DFT results

IrCu2 in I4/mmm; PBE; cell volume V: 78.02 Å³; number of atoms in the cell: 6
open-framework Si (Si24); r²SCAN; unit cell volume (24 atoms): 520.8 Å³
Sc4InN5 in R-3m; PET-MAD-S 1.6+D3(BJ) (machine-learned potential); unit cell volume (hexagonal axes): 341.1 Å³; number of formula units Z: 3
Y2Sb6Si2B9N9Te6 in P3; r2SCAN+D4; unit-cell volume (34 atoms): 756.2 Å³; volume per atom: 22.24 Å³
Pd3ZnO6 in Cmmm; PBEsol; cell volume V: 217.1 Å³; number of formula units Z: 2; volume per atom: 10.86 Å³
FeCu3F7 in Cmmm; r²SCAN; unit-cell volume (22 atoms): 259.0 Å³
ordered Hf1.5Ti2.5Zn in Amm2; PET-OMat-S (machine-learned potential); volume of the unit cell: 366.3 Å³; number of atoms in the cell: 20; volume per atom: 18.31 Å³
RuSb2Te in Immm; r2SCAN+rVV10; conventional cell volume: 806.1 Å³; number of atoms in the cell: 32; volume per atom: 25.19 Å³
Bi2CrIrO6 in P4mm; SevenNet-0 (machine-learned potential); volume of the unit cell (Z = 1): 129.8 Å³; volume per atom: 12.98 Å³
NaLiHfCl6 in P-31c; r2SCAN+rVV10; volume of the conventional unit cell (Z = 2): 424.3 Å³
WMoPt2 in I4/mmm; PBEsol; unit cell volume (8 atoms): 119.9 Å³; volume per atom: 14.99 Å³
TlAg(CN)2 in P4/mmm; r²SCAN; volume of the conventional unit cell: 125.5 Å³; number of atoms in the cell: 6; volume per atom: 20.91 Å³
ZnBeO2 in I-42d; HSE06; conventional cell volume: 143.8 Å³; number of formula units Z: 4
Rb(H2SeO3)(HSeO3) in P2_12_12_1; PBE+D3; unit cell volume: 670.1 Å³; number of formula units Z: 4
MgTiPd2 in Fm-3m; SevenNet-0 (machine-learned potential); cell volume (16 atoms): 257.4 Å³
TaAu3 in Pm-3m; PBEsol; unit cell volume (Z = 1): 69.14 Å³